tetragonal NaSrSn2P2 in P4mm / r²SCAN+rVV10, for the best-conducting or the mean polarisation (remark: above a zero of ε1 at 0.84 eV that is too damped to count) / lowest plasmon excitation energy (polarization-averaged or polarized along the best-conducting direction) 13.38 eV
orthorhombic PtAlSi in Pnma, wavelength: 633, thickness: 10 / PBE, for the best-conducting or the mean polarisation / lowest plasmon excitation energy (polarization-averaged or polarized along the best-conducting direction) 19.83 eV
orthorhombic CoSbTe in Pmn21 / r²SCAN, for the best-conducting or the mean polarisation (remark: above a zero of ε1 at 0.46 eV that is too damped to count) / lowest plasmon excitation energy (polarization-averaged or polarized along the best-conducting direction) 18.57 eV
Ru3AlC in Pm-3m / r²SCAN, for the best-conducting or the mean polarisation / lowest plasmon excitation energy (polarization-averaged or polarized along the best-conducting direction) 15.65 eV
tetragonal Cu5Zn4Ga in P4/mmm / r²SCAN, for the best-conducting or the mean polarisation / lowest plasmon excitation energy (polarization-averaged or polarized along the best-conducting direction) 13.80 eV
hexagonal Y2AsTe in P63/mmc / r²SCAN, for the best-conducting or the mean polarisation / lowest plasmon excitation energy (polarization-averaged or polarized along the best-conducting direction) 15.93 eV
cubic MoSi in Pm-3m / r²SCAN, for the best-conducting or the mean polarisation / lowest plasmon excitation energy (polarization-averaged or polarized along the best-conducting direction) 3.05 eV
LiCuAl in Imma / r²SCAN, for the best-conducting or the mean polarisation / lowest plasmon excitation energy (polarization-averaged or polarized along the best-conducting direction) 12.87 eV